- PdPtAg₂ (space group R3̄m): r2SCAN unit cell volume (hexagonal axes, Z = 3) 192.5 Å³, volume per atom 16.04 Å³